Calculated properties

HSE06 + SOC gives the AlSb0.0625As0.9375/Ga0.875In0.125As heterojunction, coherently strained to (001)-oriented Ga0.875In0.125As an electron barrier from the first layer into the second of -0.347 eV, a hole barrier from the first layer into the second of -0.446 eV, a calculated first layer's gap of 1.844 eV and a calculated second layer's gap of 1.051 eV.
r2SCAN + SOC gives Ca1 Cu1 P1 (P6_3/mmc) (remark: The undoped crystal's own electrons and holes change the coefficient by 10 μV/K or more up to 10¹⁹ per cm³ at 300 K, up to 10²⁰ at 600 K and up to 10²⁰ at 900 K, and the second set's often at heavier doping and lower temperature too. Those values hang on the overlap, and on giving electrons and holes the same relaxation time. r2SCAN can close a real gap. HSE06 gives these bands a gap of 0.40 eV) a undoped Seebeck coefficient (a, 300 K) of 30 μV/K, a undoped Seebeck coefficient (a, 600 K) of 42 μV/K, a undoped Seebeck coefficient (a, 900 K) of 48 μV/K, a undoped Seebeck coefficient (c, 300 K) of -106 μV/K, a undoped Seebeck coefficient (c, 600 K) of -125 μV/K and a undoped Seebeck coefficient (c, 900 K) of -146 μV/K.
PBEsol gives Au1 Rh8 (I4/mmm) (in the unit cell of Rh8Ni) a density of states within about 0.2 eV of the Fermi level of 1.421 states/eV per atom.
PBEsol predicts that Au4 Bi3 Ga3 (P3m1) (-1% (0001) biaxial strain) has a density of states within about 0.2 eV of the Fermi level of 0.404 states/eV per atom, an energy relative to the unstrained cell of 1.371 meV/atom and a mean in-plane stress, positive in tension of -0.974 GPa.
r²SCAN gives NaZrPO5 (C2/c) a volume of 12.8 Å³/atom.
r2SCAN+U gives Cu1 Ni3 O4 (I4/mmm) a volume of 9.2 Å³/atom.
r2SCAN+U gives C1 Li1 O4 V1 (P2_1/c) a mean electron mass of 7.70 m_e.
r2SCAN+D4 gives Cd2 Li4 P2 Se1 (P-3m1) a volume of 18.6 Å³/atom.
r²SCAN predicts that SrZnAsH (P3m1) has an electron density of states mass of 0.49 m_e, an effective density of conduction states at 300 K of 8.5e+18 per cm³, a distance to the next conduction band of 1.35 eV, a hole mass of 0.54 m_e, a hole density of states mass of 0.52 m_e and an effective density of valence states at 300 K of 9.4e+18 per cm³.
r2SCAN shifted to the HSE06 gap predicts that At1 Bi1 Na2 O6 (P2_1/c) has a refractive index at 589 nm (nearly perpendicular to the bc plane) of 3.43, a refractive index at 589 nm (at 10° from c) of 3.74 and a refractive index at 589 nm (along b) of 3.87.
r²SCAN predicts that Fe1 Ni3 (Pmmm) (remark: metallic, and in good metals electrons carry most of the heat) has a bulk over shear modulus of 2.17, a longitudinal sound speed of 6.16 km/s, a transverse sound speed of 3.29 km/s, a mean sound speed of 3.67 km/s, a Debye temperature of 494 K and a minimum lattice thermal conductivity of 1.4 W/(m K). As measured, Fe1 Ni3 (phase not stated) has a Debye temperature of 400 K (calorimetric, approximate value, specific heat).
PET-OMAD-S (machine-learned potential) gives Al1 Ta1 Y1 (P4/nmm) a lowest optical phonon at the zone centre (negative if imaginary) of 104.4 cm⁻¹.
r²SCAN gives Ag2 Au1 (I4/mmm) a mean interband ε2 from 800 to 2500 nm of 12.
r²SCAN predicts that B4 Ba1 Bi2 O10 (P2_1/c) has an elastic constant (C44) of 31.1 GPa, an elastic constant (C55) of 34.6 GPa, an elastic constant (C66) of 70.5 GPa, an elastic constant (C15) of -0.3 GPa, an elastic constant (C25) of 0.2 GPa and an elastic constant (C35) of -1.1 GPa.
MEAM (force field) gives Co3 Ni4 (I4/mmm) a bulk modulus of 199 GPa.
r²SCAN predicts that the V_La[0] defect in La1 Ni1 Si1 (I4_1md) (μ_La at the La-rich limit) has a unrelaxed formation energy of 4.60 eV and a change of net moment of 0.0 μB.
HSE06+BSE gives Al1 Nb1 O6 Sr2 (I4/m) a binding energy of the lowest direct exciton of 0.745 eV and a refractive index at 589 nm with excitons of 2.193.
r²SCAN predicts that Ga1 Pt1 Zr1 (P-62c) has a plasma energy (a) of 1.1 eV and a plasma energy (c) of 2.9 eV.
r2SCAN+DMFT at 600 K with J = 0.6 eV and a fixed double counting predicts that Ca2 Co1 N2 Ni1 (P4_2/mnm) (j: 0.6, double counting: fixed, bands: r2scan, kelvin: 600) has a magnetic ions' share of the states at the poorer edge of the gap by DMFT, taken as 0 if there is no gap or a wide band sets it of 0.00 %.
r²SCAN predicts that Cu1 O1 Sb1 Te1 (Pbcm) has a quadrupole coupling size (O) of 5.28 MHz and a highest NQR line (O) of 1.51 MHz.
r2SCAN+D3(BJ) gives Br1 Cl2 I1 (P-1) (under 2 GPa) a lowest optical phonon at the zone centre (negative if imaginary) of 53.73 cm⁻¹.
r²SCAN gives Mo4 Pd1 V5 (P4/mmm) a states at the Fermi level per eV per atom of its element (V 3d) of 0.84, a states at the Fermi level per eV per atom of its element (Mo 4d) of 0.43 and a states at the Fermi level per eV per atom of its element (Pd 4d) of 0.40.
r2SCAN+rVV10 gives tetragonal K2SnCl6 an energy above hull of 0.0 meV/atom, a cohesive energy of 3.26 eV/atom, a density of 2.82 g/cm³ and a formation energy with spin-orbit coupling of -1.791 eV/atom. Experimentally, K2SnCl6 (Fm-3m) has a formation enthalpy of -1518 kJ/mol (single crystal, 298 K). Experimentally, K2SnCl6 (cubic, Fm-3m) has a density of 2.71 g/cm³.
DD-RSH-CAM gives the V_O[0] defect (site 6 of 8) in Cd1 Mg3 O8 Zn4 (P3m1) (calculated in a cell of 48 atoms) a calculated widest gap near the Fermi level of 3.455 eV and a calculated gap between filled and empty levels of 3.455 eV.